Crystal & Symmetry & System & Method & Remark & Result \\
\hline
VAg5S4F2 & Amm2 & - & r2SCAN & - & nearest neighbours (V–S) 2.17 Å; nearest neighbours (Ag–F) 2.37 Å \\
InAu2Ag4 & C2/m & - & r2SCAN & - & theoretical band gap with spin-orbit coupling 0.00 eV \\
Ga3Cs & I-4m2 & electrons in the conduction band & r²SCAN+SOC & The undoped crystal's own electrons and holes change the coefficient by 10 μV/K or more up to 10¹⁹ per cm³ at 600 K and up to 10²⁰ at 900 K, and the second set's often at heavier doping and lower temperature too. Those values, of which some even have their sign reversed, hang on the gap, and on giving electrons and holes the same relaxation time. r2SCAN usually makes a gap too narrow. HSE06 gives these bands a gap of 0.43 eV & Seebeck coefficient at 300 K (doping 1e+18 per cm³) -424 μV/K; Seebeck coefficient at 300 K (doping 1e+19 per cm³) -242 μV/K; Seebeck coefficient at 300 K (doping 1e+20 per cm³) -100 μV/K; Seebeck coefficient at 300 K (doping 1e+21 per cm³) -32 μV/K \\
CuCo6Sc12 & Im-3 & - & r2SCAN & - & volume 19 Å³/atom \\